Task: estimate the r²SCAN result for orthorhombic Sr3Al4 (Cmcm, #63).
Answer: mean net atomic charge of Sr from Bader analysis 1.25 e and mean net atomic charge of Al from Bader analysis -0.94 e

Q: What does r²SCAN+rVV10 give for orthorhombic Sr2MnNpSe5 (Cmc21, #36)?
A: The mean net atomic charge of Sr from Bader analysis is 1.53 e, the mean net atomic charge of Mn from Bader analysis is 1.08 e, the mean net atomic charge of Np from Bader analysis is 1.86 e and the mean net atomic charge of Se from Bader analysis is -1.20 e.

Q: What does r²SCAN give for monoclinic Ag3Mg2RuO6 (C2/m, #12)?
A: The mean net atomic charge of Ag from Bader analysis is 0.62 e, the mean net atomic charge of Mg from Bader analysis is 1.75 e, the mean net atomic charge of Ru from Bader analysis is 2.08 e and the mean net atomic charge of O from Bader analysis is -1.24 e.

Q: What does r²SCAN+U give for monoclinic Ba2CaCuGa2F14 (C2/c, #15)?
A: The mean net atomic charge of Ba from Bader analysis is 1.77 e, the mean net atomic charge of Ca from Bader analysis is 1.71 e, the mean net atomic charge of Cu from Bader analysis is 1.46 e, the mean net atomic charge of Ga from Bader analysis is 2.19 e and the mean net atomic charge of F from Bader analysis is -0.79 e.

Task: estimate the r²SCAN+rVV10 result for tetragonal In2AsP (P-4m2, #115).
Answer: mean net atomic charge of In from Bader analysis 0.90 e, mean net atomic charge of As from Bader analysis -0.85 e and mean net atomic charge of P from Bader analysis -0.95 e

Task: estimate the r²SCAN result for Rb2TiW3O12 (C2).
Answer: mean net atomic charge of Rb from Bader analysis 0.92 e, mean net atomic charge of Ti from Bader analysis 2.40 e, mean net atomic charge of W from Bader analysis 3.13 e and mean net atomic charge of O from Bader analysis -1.14 e

Q: What does r²SCAN give for rhombohedral BaPdO3 (R-3m, #166)?
A: The mean net atomic charge of Ba from Bader analysis is 1.63 e, the mean net atomic charge of Pd from Bader analysis is 1.44 e and the mean net atomic charge of O from Bader analysis is -1.02 e.

Task: estimate the r²SCAN result for Y6Zn5Ga (Cmmm).
Answer: mean net atomic charge of Y from Bader analysis 1.49 e, mean net atomic charge of Zn from Bader analysis -1.43 e and mean net atomic charge of Ga from Bader analysis -1.77 e

Task: estimate the r²SCAN result for monoclinic La2RuAg (P2/m, #10).
Answer: mean net atomic charge of La from Bader analysis 1.20 e, mean net atomic charge of Ru from Bader analysis -1.45 e and mean net atomic charge of Ag from Bader analysis -0.95 e

Q: What does r²SCAN give for monoclinic Zr2Pt4Zn3 (C2/m, #12)?
A: The mean net atomic charge of Zr from Bader analysis is 1.79 e, the mean net atomic charge of Pt from Bader analysis is -1.11 e and the mean net atomic charge of Zn from Bader analysis is 0.28 e.

Task: estimate the r²SCAN result for tetragonal Mn3Pd4Zn (I4/mmm, #139).
Answer: mean net atomic charge of Mn from Bader analysis 0.82 e, mean net atomic charge of Pd from Bader analysis -0.70 e and mean net atomic charge of Zn from Bader analysis 0.35 e

Q: What does r²SCAN give for orthorhombic La4SiO2 (Cmcm, #63)?
A: The mean net atomic charge of La from Bader analysis is 1.21 e, the mean net atomic charge of Si from Bader analysis is -1.93 e and the mean net atomic charge of O from Bader analysis is -1.45 e.

Task: estimate the r²SCAN result for Ru9Al3B8 (P-62m).
Answer: mean net atomic charge of Ru from Bader analysis -0.48 e, mean net atomic charge of Al from Bader analysis 2.12 e and mean net atomic charge of B from Bader analysis -0.25 e

Task: estimate the r²SCAN+rVV10 result for orthorhombic Cs3FeS3 (Cmce, #64).
Answer: mean net atomic charge of Cs from Bader analysis 0.79 e, mean net atomic charge of Fe from Bader analysis 1.17 e and mean net atomic charge of S from Bader analysis -1.18 e

Q: What does r²SCAN give for tetragonal Ra3Tc2O7 (I4/mmm, #139)?
A: The mean net atomic charge of Ra from Bader analysis is 1.60 e, the mean net atomic charge of Tc from Bader analysis is 2.04 e and the mean net atomic charge of O from Bader analysis is -1.27 e.

Q: What does r²SCAN give for rhombohedral YHf3Al8 (R3m, #160)?
A: The mean net atomic charge of Y from Bader analysis is 1.36 e, the mean net atomic charge of Hf from Bader analysis is 0.87 e and the mean net atomic charge of Al from Bader analysis is -0.50 e.